Calculated properties

r2SCAN+U gives rhombohedral Mn3TiO6 (R3, #146) a unit-cell volume (hexagonal axes, 30 atoms) of 307.8 Å³.

DFT-LDA gives cubic GaB3Sb4 (P-43m, #215) a volume of the conventional unit cell (8 atoms) of 158.7 Å³.

r2SCAN meta-GGA gives rhombohedral Rb3CeAc3O8 (R-3m, #166) a conventional cell volume (hexagonal axes) of 989.1 Å³, a number of atoms in the cell of 45 and a volume per atom of 21.98 Å³.

r2SCAN+rVV10 predicts that monoclinic Zn3PCl3 (Pm, #6) has a cell volume V of 164.5 Å³, a number of atoms in the cell of 7 and a volume per atom of 23.50 Å³.